DFT results

Formula; Space group; Theory; Result
Ge1 S2 Se2 Ti1; P-3m1; rVV10; cell volume V (Z = 1) 130.3 Å³
Ag1 Au1 K2 S2; C2/m; DFT (r2SCAN); "unit cell volume 322.1 Å³; number of atoms in the cell 12"
Cs1 O2 Ti1; I-4; r2SCAN+U; conventional cell volume (Z = 4) 311.5 Å³
Mg2In2Te5; P-3m1; r2SCAN+rVV10; unit cell volume (Z = 1) 290.5 Å³